orthorhombic TeV in Cmcm (+2.4% [100] uniaxial strain) was studied in hybrid DFT (HSE06), where its computed band gap equals 0.23 eV.

rhombohedral MoNiO3 in R-3 (under biaxial strain of +2% in the (0001) plane) was studied in DFT (r2SCAN), where its lattice constant a equals 4.962 Å, its lattice constant c equals 14.60 Å, its density equals 6.486 g/cm³, its mean distance to the nearest neighbour equals 1.974 Å, its shortest distance from Ni to its first shell of neighbours equals 1.968 Å and its longest distance from Ni to its first shell of neighbours equals 2.132 Å.

Within PBEsol+D3, SrGa2P2 in P63/mmc is found to have a volume of 21.8 Å³ per atom.

Within hybrid DFT (HSE06), orthorhombic AgAlAs2K2 in Ibam is found to have a formation energy of -0.54 eV per atom.

monoclinic Hf5MgN6 in C2/m was studied in DFT (r2SCAN), where its absorption of a small sphere in water (400 to 700 nm) equals 54 μm²/μm³ and its absorption of a small sphere in water (700 to 1350 nm) equals 2.8 μm²/μm³.

Within DFT (r2SCAN), AgAu6Sn in P-6m2 is found to have a bulk modulus of 128 GPa.

Within r2SCAN with HSE06 band edges, P on Ga's site in chalcopyrite Ga2AsP in I-42d is found to have a zero phonon line (electron capture at charge +1) of 1.07 eV, a relaxation energy (electron capture at charge +1) of 0.36 eV, a mean phonon energy (electron capture at charge +1) of 24 meV, a classical barrier to nonradiative capture (electron capture at charge +1) of 0.35 eV, an emission peak if radiative (electron capture at charge +1) of 0.71 eV and an emission width at 300 K (electron capture at charge +1) of 0.33 eV.

Within r2SCAN+rVV10, ZrMo2O8 in C2/c is found to have a bulk modulus of 106 GPa. Experiment gives ZrMo2O8 (ε) a bulk modulus of 74 GPa.

Within r2SCAN+rVV10, tetragonal GeS4Y5 in I4/m is found to have a bulk modulus of 93 GPa.

monoclinic As2O8RaZr in C2/m was studied in r2SCAN shifted to the HSE06 gap, where its refractive index at long wavelengths equals 1.73, its electronic permittivity equals 2.98, its refractive index at 589 nm equals 1.75, its birefringence at long wavelengths equals 0.041, its birefringence at 589 nm equals 0.043 and its Abbe number equals 49.

Within r2SCAN+rVV10 with HSE06 band edges, a Cu(Y) center in orthorhombic BaCuSe3Y in Cmcm (in the growth limit that most favours this defect) is found to have a formation energy with Fermi level at valence band top (charge +2) of 2.13 eV, a formation energy with Fermi level at valence band top (charge -1) of 1.95 eV and a formation energy with Fermi level at valence band top (charge -2) of 2.67 eV.

monoclinic AuInSb2 in P2/m was studied in r2SCAN+rVV10, where its interband ε2 (0.5 eV) equals 72, its interband ε2 (0.75 eV) equals 79, its interband ε2 (1 eV) equals 72, its interband ε2 (1.25 eV) equals 56, its interband ε2 (1.5 eV) equals 46 and its interband ε2 (2 eV) equals 28.